Simulation summary

r²SCAN gives IrFeZr2 (Fm-3m, #225) a relative change in magnetic moment per unit volumetric strain, (dM/M)/(dV/V) of 1.95 and a bulk modulus of 168 GPa.